Simulation summary

La5YGe4 (I4/mcm); r²SCAN; V/N: 28.8 Å³ per atom
YInTe2 (Pmmn, No. 59); r2SCAN+rVV10; number of 5p electrons per tellurium atom in filled states: 4.5; DOS-weighted average of E − E_VBM over occupied Te 5p states: -3.18 eV
Pd5CdSb (P4/mmm); LDA; density of states within about 0.2 eV of the Fermi energy: 0.375 states/eV per atom
Ccce AuSn4(010) on P-6m2 WC(10-10); r2SCAN+rVV10; ideal work of separation: 1.96 J/m2; d_min (film–substrate): 2.24 Å; contact potential difference Φ(AuSn4) − Φ(WC): -1.19 eV
KSrBeCl5 (C2/c); HSE; calculated smallest direct gap: 6.80 eV; calculated band-gap energy (incl. SOC): 6.79 eV
Ni3Sb4O6F6 (I-43m, No. 217), neutral F vacancy, F-rich regime; r2SCAN+U; E_f: 5.43 eV
CaLaNiSi (R3m, No. 160); r2SCAN+rVV10; exfoliation energy per unit area: 60.7 meV Å⁻²; exfoliation energy: 214 meV/atom; Fermi-level DOS of the isolated layer: 0.66 per eV per atom; Φ_monolayer: 3.16 eV; net magnetisation M of the isolated layer: 1.01 μB per formula unit
Li3Ca2IrO6 (C2/m, No. 12); r²SCAN; effective hole mass 5° away from the [10−1] direction: 12 mₑ; effective hole mass 2° away from the [101] direction: 14 mₑ; m_h* (∥ b): 15 mₑ